At the DFT-r2SCAN level, rhombohedral ordered Hf0.25Ti0.75N [R-3m] shows a unit cell volume (hexagonal axes, 24 atoms) of 241.0 Å³.